When Al3PSb2 (I-4m2) is calculated with PBE0@PBE, the calculated energy band gap is 2.08 eV.